{"formula": "La4PTe3", "sg": "Pm-3m", "xc": "optB88-vdW", "remark": "doubtful", "ΔH_mix relative to LaTe (Fm-3m) and LaP (Fm-3m) [meV atom⁻¹]": 47.42}